Simulation summary

Compound	Symmetry	Method	Result	experimental value
LuCo₅P₃	Pnma	r2SCAN	volumetric mass density 8.81 g/cc; formation energy with respect to competing phases -8 meV atom⁻¹; cohesion energy 5.01 eV/atom; density of states at the Fermi level 0.30 per eV per atom	-
WS₂ (tungsten(IV) sulfide)	R3̄m	r2SCAN+rVV10	volumetric mass density 7.21 g/cc; formation energy with respect to competing phases 15 meV atom⁻¹; cohesion energy 5.75 eV/atom	WS2 (P63/mmc): density 7.6 g/cm³, cohesive energy 5.71 eV per atom (heats of formation)
ScMnP	P4/nmm	r2SCAN	volumetric mass density 4.70 g/cc; formation energy with respect to competing phases 54 meV atom⁻¹; cohesion energy 4.62 eV/atom; density of states at the Fermi level 0.33 per eV per atom	-
RbSn	P-43m	r2SCAN	volumetric mass density 3.62 g/cc; cohesion energy 2.19 eV/atom	-
TaW2C2	Cmcm	r2SCAN	volumetric mass density 16.23 g/cc; formation energy with respect to competing phases 282 meV atom⁻¹; cohesion energy 7.89 eV/atom; density of states at the Fermi level 0.38 per eV per atom	-
LiOH	P4/nmm	rev-vdW-DF2	volumetric mass density 1.47 g/cc; formation energy with respect to competing phases -64 meV atom⁻¹	density 1.46 g/cm³ (tetragonal, 298 K)
CaRuCuAs2	P4/nmm	r2SCAN+rVV10	volumetric mass density 6.77 g/cc; formation energy with respect to competing phases 86 meV atom⁻¹; cohesion energy 4.46 eV/atom; density of states at the Fermi level 0.28 per eV per atom	-
Fe₂F₅	P1̄	r2SCAN+U	volumetric mass density 4.05 g/cc; formation energy with respect to competing phases 32 meV atom⁻¹	-
Mg₃Pd₂Au₂H₂	I4/mmm	r2SCAN	volumetric mass density 9.35 g/cc; formation energy with respect to competing phases 121 meV atom⁻¹; cohesion energy 3.14 eV/atom; density of states at the Fermi level 0.23 per eV per atom	-
SrZnOS (strontium zinc oxysulfide)	P6₃mc	r2SCAN+rVV10	volumetric mass density 4.41 g/cc; cohesion energy 4.47 eV/atom	-
K₃MnO₄ (potassium manganate(V))	I4̄2m	r2SCAN	volumetric mass density 2.69 g/cc; formation energy with respect to competing phases 68 meV atom⁻¹; cohesion energy 3.98 eV/atom	K3MnO4 (phase not stated): density 2.78 g/cm³
Heusler Rh2MnSn	Fm-3m	r2SCAN	volumetric mass density 10.31 g/cc; cohesion energy 4.94 eV/atom; density of states at the Fermi level 0.29 per eV per atom	-